According to r²SCAN, monoclinic CoRu3Ni4Si4 (space group Pm, no. 6) has a volume per atom of 11.6 A^3/atom. According to r2SCAN with HSE06 band edges, a substitutional Ti impurity at the Nb site (TiNb) in rhombohedral ordered LiTa0.75Nb0.25O3 (space group R3, no. 146) has a (+3/+2) CTL above the VBM of 1.09 eV and a (+3/+2) CTL below the CBM of 4.09 eV. At the r²SCAN level, trigonal MgZr2Cu3 (space group P-3m1, no. 164) shows a magnetization M of 0.00 Bohr magnetons per atom. According to rVV10, rhombohedral Pt3S4O2 (space group R3, no. 146) has an average electron effective mass of 0.56 mₑ. At the r²SCAN level, orthorhombic Sn4Si2Ge5N (space group Amm2, no. 38) (long dopant–dopant distance) shows a density of states within about 0.4 eV of the Fermi energy of 0.143 states/eV per atom. According to r²SCAN, AuGaO2 (space group R-3m) (at 600 K) has a lattice thermal conductivity along the a axis of 8.7 W m⁻¹ K⁻¹, a LTC along the b-axis of 8.7 W m⁻¹ K⁻¹ and a phonon thermal conductivity parallel to c of 12 W m⁻¹ K⁻¹. According to r²SCAN, HfPt8 (space group I4/mmm) has a C_abs/V of a small sphere in water (400–700 nm) of 14 μm²/μm³ and a C_abs/V of a small sphere in water (700–1350 nm) of 3.7 μm²/μm³. According to r2SCAN+U shifted to the HSE06 gap, rhombohedral Bi2NiPtO6 (space group R3, no. 146) has a refractive index perpendicular to the c axis at 589 nm of 2.79 and a refractive index along the c axis at 589 nm of 2.69. According to r²SCAN, rhombohedral HgIn4Bi4Se (space group R3m, no. 160) has a minimum optical phonon frequency ω_min at the Γ point (imaginary modes negative) of 15.18 cm⁻¹. At the r²SCAN level, hexagonal Dy3CuGeS7 (space group P6_3, no. 173) (remark: signs depend on the cell's orientation) shows a linear EO (Pockels) coefficient r33 of 0.99 pm/V, a linear EO (Pockels) coefficient r13 of -0.72 pm/V, a linear EO (Pockels) coefficient r51 of 0.04 pm/V and a linear EO (Pockels) coefficient r41 of -0.04 pm/V. At the r2SCAN+U+rVV10 level, SrCa2MnBr8 (space group P2/m) shows a volume per atom of 31.7 A^3/atom. According to r2SCAN + spin-orbit coupling, monoclinic Na2Cu4S3 (space group C2/m, no. 12) (remark: The undoped crystal's own electrons and holes change the coefficient by 10 μV/K or more up to 10¹⁹ per cm³ at 300 K, up to 10²⁰ at 600 K and up to 10²⁰ at 900 K, and the second set's often at heavier doping and lower temperature too. Those values hang on the gap, and on giving electrons and holes the same relaxation time. r2SCAN usually makes a gap too narrow. HSE06 gives these bands a gap of 0.78 eV) has a relaxation-time-normalized electrical conductivity of the undoped crystal at room temperature of 0.14 ×10¹⁸ per Ω m s, a relaxation-time-normalized electrical conductivity of the undoped crystal at 600 K of 1.2 ×10¹⁸ per Ω m s and a relaxation-time-normalized electrical conductivity of the undoped crystal at 900 K of 3.2 ×10¹⁸ per Ω m s. At the r²SCAN level, cubic Ca6RuO8 (space group Fm-3m, no. 225) shows a max. phonon frequency of 586 cm⁻¹, a highest longitudinal-optic mode frequency at the Brillouin zone centre of 585 cm⁻¹, a ⟨ωph⟩ of 316 cm⁻¹, a Debye temperature from the mean phonon frequency of 606 K, a widest gap in the phonon density of states of 0 cm⁻¹ and a ZPVE of 58.8 meV/atom. At the r²SCAN level, rhombohedral KCuF6 (space group R-3m, no. 166) shows a m* of holes parallel to the (001) plane of 6.6 mₑ and a hole effective mass along the c axis of 3.9 mₑ. At the r2SCAN+rVV10 level, amorphous Al0.52Ca0.35Si0.13O1.39 (remark: a learned potential made the glass) shows a high-frequency dielectric constant of 2.77 and a total static dielectric constant of 9.03. At the r2SCAN+DMFT at 600 K with a fixed double counting, paramagnetic level, Co3Te4 (space group Fd-3m) (double counting: fixed, bands: r2scan, kelvin: 600) shows an Eg (DMFT, paramagnetic) of 0.0 eV, a largest PM-state long-lived site magnetic moment along one axis calculated with DMFT of 1.14 μB and a largest DMFT instantaneous on-site magnetic moment (z component) of 1.68 μB. According to HSE06, monoclinic YInGaAlN4 (space group Pm, no. 6) has a highest phonon frequency at q = 0 for the cell used in the calculation of 727.8 cm⁻¹ and an energy relative to the composition-weighted average of YGa2AlN4 and YIn2AlN4 in their Pmm2 forms of 1.615 meV/atom. At the HSE06+D3 level, triclinic C16H2Br2F10N4 (space group P-1, no. 2) (at a pressure of 4 GPa) shows a longest C–X distance (X = first-shell neighbor) of 1.540 Å and a relative change in volume ΔV/V0 of -17.07 %. According to r²SCAN, Cr2MnFe (space group F-43m) has a Cr-3d N(EF) per eV per Cr atom of 0.56, a Mn-3d N(EF) per eV per Mn atom of 0.29 and a Fe-3d N(EF) per eV per Fe atom of 1.34. According to r2SCAN+rVV10, triclinic Ag2HgSn2Br6 (space group P-1, no. 2) has a minimum silver–bromine bond distance d_min of 2.63 Å, a minimum tin–bromine bond distance d_min of 2.73 Å and a minimum silver–mercury bond distance d_min of 2.91 Å. At the r²SCAN level, Ba4PI5 (space group C2/m) shows an average electronic part of the relative permittivity of 3.785 and a static refractive index n(0) averaged over directions of 1.945. According to HSE06, monoclinic KPuTiO5 (space group C2/c, no. 15) has a theoretical bandgap energy of 2.51 eV. At the HSE06, on optB86b-vdW's cells level, rhombohedral MgZnScAlSe5 (space group R3m, no. 160) shows a HSE06 Eg(ε∥ = +1%) − Eg(ε∥ = 0) of 86 meV. At the HSE06 + spin-orbit coupling level, free holes in cubic Mg4P6ON12 (space group I-43m, no. 217) shows a thermopower S with 1e+18 carriers/cm³ at 900 K of 853 uV/K, a thermopower S with 1e+19 carriers/cm³ at 900 K of 655 uV/K, a thermopower S with 1e+20 carriers/cm³ at 900 K of 457 uV/K and a thermopower S with 1e+21 carriers/cm³ at 900 K of 257 uV/K.